Simulation summary

CrSbTe [P213] | r2SCAN | size of the spin moment per chromium atom with spin-orbit interaction included: 3.17 μ_B | size of the spin moment per antimony atom with spin-orbit interaction included: 0.18 μ_B | spin contribution to the total magnetic moment with SOC: 3.01 μB per formula unit
PbCd2Ni6Te3O18 [P63/m] | r2SCAN+U | size of the spin moment per nickel atom with spin-orbit interaction included: 1.68 μ_B
Fe2Pt4Cu3 [C2/m] | r2SCAN | size of the spin moment per iron atom with spin-orbit interaction included: 3.37 μ_B | size of the spin moment per platinum atom with spin-orbit interaction included: 0.28 μ_B | spin contribution to the total magnetic moment with SOC: 7.65 μB per formula unit
HfCo4Ga [F-43m] | r2SCAN | size of the spin moment per hafnium atom with spin-orbit interaction included: 0.30 μ_B | size of the spin moment per cobalt atom with spin-orbit interaction included: 1.77 μ_B | spin contribution to the total magnetic moment with SOC: 6.28 μB per formula unit
K2RaU2O7 [I4/mmm] | r2SCAN+U | size of the spin moment per uranium atom with spin-orbit interaction included: 0.79 μ_B
NaCaPuF6 [P3] | r2SCAN+U | size of the spin moment per plutonium atom with spin-orbit interaction included: 4.30 μ_B
CeAc3O6 [R-3] | r2SCAN+U | size of the spin moment per cerium atom with spin-orbit interaction included: 0.92 μ_B | spin contribution to the total magnetic moment with SOC: 0.99 μB per formula unit
FeAuTe4 [C2/m] | r2SCAN+rVV10 | size of the spin moment per iron atom with spin-orbit interaction included: 2.83 μ_B | spin contribution to the total magnetic moment with SOC: 2.62 μB per formula unit